Calculated properties

[PBEsol] LiIrZnAl [F-43m]: net moment = 0.00 μB per atom
[r²SCAN] InBH4 [No. 216]: calculated least direct gap = 3.34 eV
[PBEsol+D3(BJ)] Na3AlGeSe [No. 46], (010) slab, 20.6 Å film: surface ionization energy = 2.14 eV
[optB86b-vdW] YTi3Se [No. 129]: volume = 18.7 Å³ per atom
[PBE0] rock-salt KF, +3.6% biaxial strain in the (111) plane, other dimensions held: calculated smallest direct gap = 8.356 eV [expt.: unstrained KF (Fm-3m): band gap 10.8 eV]
[PBEsol] CdHgS2 [No. 156]: elastic constant C33 = 93.82 GPa, elastic constant C44 = 13.85 GPa, Poisson's ratio (Hill average) = 0.376, longitudinal speed of sound in a polycrystal = 3.646 km/s, transverse speed of sound in a polycrystal = 1.627 km/s, elastic Debye temperature = 186.5 K
[r²SCAN] Zr2Au2In [No. 127]: share of sunlight that a flat surface absorbs = 43 %, plasmonic quality −ε1/ε2 at 633 nm = 0.00, reflectance at 633 nm = 53 %, transmittance of daylight through a film 10 nm thick = 20 %, contrast of the reflectance between polarisations at 633 nm = 8 points, ratio of the second-greatest to the greatest of the three principal plasma energies = 0.67
[PBEsol] InAl2N3 [No. 119], -3% biaxial strain in the (001) plane: strain normal to the (001) plane = 3.507 %
[r2SCAN+rVV10] MoSI [P-1]: density = 5.97 g/cm³, energy above competing phases = 146 meV/atom, cohesive energy = 4.10 eV/atom
[PBEsol+DMFT at 600 K with a fixed double counting] NiCoTe2 [No. 164], double counting: fixed, kelvin: 600: magnetic ions' share of the states at the poorer edge of the gap by DMFT, taken as 0 if there is no gap or a wide band sets it = 0.0 %
[HSE06] NaTaWH6 [F-43m]: calculated least direct gap = 1.86 eV
[r2SCAN+rVV10] Rb4V2O7 [C2/m]: bulk modulus = 37 GPa
[rev-vdW-DF2] CaI2·2H2O [No. 12]: energy of formation = -1.26 eV per atom
[r²SCAN] NaY2PS2 [No. 164], carriers: holes, per-atom: 0.1: superconducting temperature with 0.1 holes per atom in r2SCAN = 0.0 K, superconducting temperature by anisotropic theory with 0.1 holes per atom in r2SCAN = 0.0 K, electron-phonon coupling λ with 0.1 holes per atom in r2SCAN = 0.21, logarithmic mean energy of the phonons that couple with 0.1 holes per atom in r2SCAN = 16.9 meV
[r²SCAN] NaLa(CO3)2 [Pmc21]: net moment = 0.00 μB per atom
[PBE+D3(BJ)] AlB7N8 [Cmm2]: calculated band gap = 3.99 eV
[r²SCAN] CsScHf2O6 [No. 44]: net moment = 0.00 μB per atom
[PET-OMAD-S (machine-learned potential)] InBP2 [No. 156], on the lattice of GaBP2: lowest optical phonon at the zone centre (negative if imaginary) = 17.04 cm⁻¹
[PBEsol] In2GaN3 [I4/mmm], on the lattice of Sc2GaN3: mean distance to the nearest neighbour = 2.122 Å, mean distance from the In site to its 6 nearest neighbours = 2.218 Å
[DD-r2SCANH with spin-orbit coupling] BaCu2S2 [Pnma]: calculated band gap = 2.13 eV [expt.: band gap 2.3 eV (α)]
[r²SCAN] Cr4Re2B3 [No. 140]: largest atomic moment = 1.19 μB, magnetisation = 0.00 T, size of the spin polarisation at Fermi level = 0.0 %, lead of parallel spins over the best other order = -9 meV per magnetic atom
[r²SCAN] La2O2(SO4) [No. 121], element: O: mean screening shift of O 1s = 2.26 eV
[r²SCAN] Er2AlSi2 [No. 71]: energy given off on taking up O2 = 11.00 eV per molecule, mass that the first step takes up as O2 = 6.0 %
[HSE06] OsRhSb5Se [No. 1]: calculated least direct gap = 0.33 eV